BaPtGa (space group P213) by isotropic Eliashberg theory in r2SCAN -> Tc (isotropic Migdal–Eliashberg) 1.0 K
Y3RuAl3Si2 (space group P-62m) by isotropic Eliashberg theory in r2SCAN -> Tc (isotropic Migdal–Eliashberg) 0.0 K
bcc Mo by isotropic Eliashberg theory in r2SCAN -> Tc (isotropic Migdal–Eliashberg) 0.7 K; vs measured: superconducting temperature = 0.923 K
LiB2C2 (space group P-3m1) by isotropic Eliashberg theory in r2SCAN -> Tc (isotropic Migdal–Eliashberg) 45.3 K
Ti3Ru3AsP2 (space group P3) by isotropic Eliashberg theory in PBEsol -> Tc (isotropic Migdal–Eliashberg) 17.1 K
Ba2AuIn5 (space group Cmcm) by isotropic Eliashberg theory in r2SCAN -> Tc (isotropic Migdal–Eliashberg) 0.2 K